First-principles data

1. Li$_{2}$BiSbS$_{4}$ (Pmma): GGA-PBE cell volume 337.2 Å³, number of formula units Z 2